DFT results

crystal & symmetry & system & theory & remark & surface energy [J/m²] \\
\hline
(210) A15 Nb₃In surface & - & - & DFT-r2SCAN & - & 1.95 \\
(111) Ni₃Al₇ surface & Im3̄m & outermost layer Al, subsurface Ni₃Al₃ & DFT-r2SCAN & - & 1.51 \\
chalcopyrite ZnSnP2 & I-42d & (001) surface & r2SCAN+rVV10 & - & 1.00 \\
HfO2 & Pbcn & (021) surface & DFT-r2SCAN & - & 1.61 \\
Y2S3 & Pnma & (010) surface, 7.7 Å film & rev-vdW-DF2 & doubtful: it includes the strain energy of another functional's geometry & 0.98 \\
(210) Zn₄Te₃Se surface & P4̄3m & - & DFT-r2SCAN & - & 0.56 \\
ZrNb2Fe9 & R-3m & (10-11) surface & DFT-r2SCAN & - & 2.57 \\
TaMoN & Cm & (010) surface, 4.4 Å film & r2SCAN+D3(BJ) & - & 3.13 \\
(112̄0) Mg₃Cd₃In surface & R3 & - & DFT-r2SCAN & - & 0.61 \\
(110) K₂CuP surface & Cmcm & - & DFT-r2SCAN & - & 0.41 \\
C6H5O4N3 & P-1 & (10-1) surface & r2SCAN+rVV10 & - & 0.16 \\
BeMoO4 & I-4 & (112) surface & r2SCAN+rVV10 & - & 0.46 \\
(001) orthorhombic lanthanum scandium oxide surface & - & outermost layer 2 O, subsurface O & DFT-r2SCAN & - & 1.31 \\
(311) C15 Au₂Bi surface & - & - & r2SCAN+D4 & perhaps lowered by a distortion & 0.92 \\
(150) Sr₂SnBi₂ surface & Cmc2₁ & - & DFT (LDA) & - & 0.48 \\
(110) Mg₂ZrRh surface & P4mm & 9.2 Å film & DFT-r2SCAN & - & 1.25 \\
(110) NiCuBe₂ surface & Fm3̄m & no spin & DFT-r2SCAN & - & 2.11 \\
K2ThO3 & C2/c & (001) surface & r2SCAN+rVV10 & - & 0.72 \\
(001) orthorhombic MoRuP surface & - & outermost layer Mo, subsurface P & DFT-r2SCAN & - & 2.54 \\
Be3AlPSe3 & R3m & (11-23) surface & DFT-r2SCAN & may be polar & 0.89 \\
(010) Ag₂Al surface & P2₁/m & 10.4 Å film & HISS & doubtful: it includes the strain energy of another functional's geometry & 1.02 \\
(010) Mn₂Fe₃Al₃ surface & Immm & 5.9 Å film & DFT-PBEsol & doubtful & 2.65 \\
(210) ScCo₂Si surface & Fm3̄m & - & DFT-r2SCAN & - & 2.17 \\
(110) BaTm₂NiO₅ surface & Immm & - & r2SCAN+U & - & 1.04 \\
(401̄) TiV₄W surface & C2/m & - & DFT-r2SCAN & - & 2.64 \\
(001) Sc₄TiSb₅ surface & I4/mmm & 14.4 Å film & DFT-r2SCAN & - & 0.56 \\
(112̄0) FeCoAl surface & P3m1 & outermost layer FeCoAl, subsurface FeCoAl & DFT-r2SCAN & - & 2.18 \\
(100) MgVO₂ surface & Fd3̄m & - & DFT-r2SCAN & - & 1.26 \\
MgPd2 & Pnma & (013) surface & DFT-r2SCAN & - & 1.37 \\
(101) HfZrN surface & Pmn2₁ & - & DFT-r2SCAN & - & 2.44 \\
Cs2Al2O(PO4)2 & P-1 & (1-10) surface, ending in O over Cs and P & DFT-r2SCAN & - & 0.52 \\
MnFeCo2 & Fm-3m & (110) surface & DFT-r2SCAN & - & 2.58 \\